rock-salt TiC [Fm-3m], +1.5% uniaxial strain along [110] by PBEsol => lowest zone-center optical phonon frequency (negative if imaginary) 516.5 cm-1
B19 WIr [Pmma], biaxially strained by -2.25% in the (010) plane, cell otherwise fixed by HSE06 => lowest zone-center optical phonon frequency (negative if imaginary) 91.22 cm-1
Ru4Rh5 [I4/mmm] by PET-OMAD-S (machine-learned potential) => lowest zone-center optical phonon frequency (negative if imaginary) 144.5 cm-1
In2GaAlSe4 [C2], biaxial ε∥ = +1.5%, (001) plane by PBEsol => lowest zone-center optical phonon frequency (negative if imaginary) 28.81 cm-1, one-third of the trace of the high-frequency dielectric tensor 10.60, orientationally averaged refractive index in the long-wavelength limit 3.255